First-principles data

When cubic Na2RuNbO6 (Fm-3m) is calculated with r²SCAN, the conventional cell volume is 468.4 Å³ and the number of atoms in the cell is 40.

We ran r²SCAN on tetragonal Sc2Rh5AuB2 (P4/mbm) and found that its conventional cell volume is 274.0 Å³, its number of atoms in the cell is 20 and its volume per atom is 13.70 Å³.

We ran r²SCAN on monoclinic CaNiPt3S5O3 (Cm) (remark: not the ground state) and found that its conventional cell volume is 488.0 Å³ and its number of formula units Z is 2.

When tetragonal CdHgGeSiP4 (I-4) is calculated with r²SCAN+rVV10, the conventional cell volume is 345.9 Å³, the number of formula units Z is 2 and the volume per atom is 21.62 Å³.

When orthorhombic MnU2N3 (Immm) is calculated with r²SCAN, the conventional cell volume (12 atoms) is 155.3 Å³.

When trigonal MgPtSn2 (P3m1) is calculated with r²SCAN, the conventional cell volume is 194.8 Å³ and the number of formula units Z is 2.

When YCu2Ge2 (I4/mmm) is calculated with r²SCAN, the conventional cell volume (10 atoms) is 166.9 Å³ and the volume per atom is 16.69 Å³.

When tetragonal ScW (P4/nmm) is calculated with r²SCAN, the conventional cell volume is 241.9 Å³ and the number of atoms in the cell is 12.

We ran r²SCAN on spinel germanium(IV) nitride and found that its conventional cell volume (Z = 8) is 554.4 Å³ and its volume per atom is 9.900 Å³.

When trigonal CoIr2 (P-3m1) is calculated with r²SCAN, the conventional cell volume (3 atoms) is 39.76 Å³ and the volume per atom is 13.25 Å³.

When tetragonal barium peroxide (BaO2) (I4_1/amd) is calculated with GGA-PBEsol (remark: doubtful), the conventional cell volume is 293.1 Å³, the number of formula units Z is 4 and the volume per atom is 24.43 Å³.

When triclinic WSnTe2Se2 (P-1) is calculated with optB88-vdW, the conventional cell volume is 363.2 Å³ and the number of atoms in the cell is 12.